compound	method	computed band gap E_g of In0.25Al0.6875Ga0.0625N [eV]	computed band gap E_g of Al0.125Ga0.875N [eV]
In0.25Al0.6875Ga0.0625N/Al0.125Ga0.875N on GaN(0001)	HSE06 + SOC	3.495	3.466